DFT results

compound	space group	theory	magnetic moment per atom [μB/atom]
YPt$_{2}$	No. 63	r²SCAN	0.00